Computed values

crystal	symmetry	case	theory	remark	result
orthorhombic Ca5Ga6O14	Cmc21, No. 36	vacant gallium site, Wyckoff 8b, (x, y, z) = (0.24, 0.1, 0.27)	r2SCAN with HSE06 band edges	-	(3+/2+) CTL above the VBM 0.20 eV; (3+/2+) CTL below the CBM 4.70 eV; (2+/+) CTL above the VBM 1.15 eV; (2+/+) CTL below the CBM 3.76 eV; (+/0) CTL above the VBM 1.31 eV; (+/0) CTL below the CBM 3.59 eV
orthorhombic Ba3(CO3)Cl4	Pnma, No. 62	(001)-oriented surface, Cl termination above Ba, from the bulk band edges	HSE06	-	surface ionization potential (IP) 6.77 eV
triclinic KMnAs2O7	P-1, No. 2	-	HSE06	-	theoretical energy band gap 3.10 eV
orthorhombic B3PAsSb	Imm2, No. 44	P = 3 GPa	vdW-DF	-	theoretical energy band gap 0.79 eV
orthorhombic LiCu2O2	Pnma, No. 62	-	r2SCAN+U	-	net magnetic moment μ 0.00 μ_B/atom
rhombohedral K3Ce3TiS8	R-3m, No. 166	-	r2SCAN+rVV10	-	average Bader charge of K 0.81 e; average Bader charge of Ce 1.88 e; average Bader charge of Ti 1.91 e; average Bader charge of S -1.25 e
monoclinic YAl3N4	Cm, No. 8	manganese on the yttrium site, in the growth environment that most promotes this defect	r2SCAN with HSE06 band edges	Its formation energy is below zero at every Fermi level, so either the crystal takes up this defect in bulk, or a competing phase that would limit it isn't listed	ΔEf(q = +3) with the Fermi energy at the VBM -3.23 eV; ΔEf(q = +2) with the Fermi energy at the VBM -4.01 eV; ΔEf(q = +1) with the Fermi energy at the VBM -2.91 eV
rhombohedral La2FeAlO6	R-3, No. 148	-	r2SCAN+U and HSE06	-	highest LO frequency of the IR-active modes 706 cm^-1
SrMgBiH	P4/nmm	-	r2SCAN shifted to the HSE06 gap with spin–orbit coupling	-	theoretical optical absorption onset relative to Eg 1.01 eV; energy at which direct absorption first reaches 10 per micrometre 2.26 eV; direct optical absorption coefficient α at λ = 589 nm 5.8 per μm; ideal PCE at 0.5 μm absorber thickness (direct transitions only) 6.3 %
orthorhombic ZnBeTe2	Pmn21, No. 31	-	r2SCAN+rVV10 and r2SCAN	signs depend on the cell's orientation	e15 0.14 C m⁻²; e24 -0.09 C m⁻²; e31 0.09 C m⁻²; e32 -0.13 C m⁻²; e33 0.00 C m⁻²
P63/mmc MoSe2(0001) on F-43m ZnSe(110)	-	-	r2SCAN+rVV10	-	work of separation (WoS) 0.24 J/m^2; shortest interatomic distance across the interface 3.53 Å; dipole-induced potential shift at the interface -0.02 eV
KVCl4	I41/amd	-	r2SCAN+U+rVV10	-	μ_0M_s 0.12 T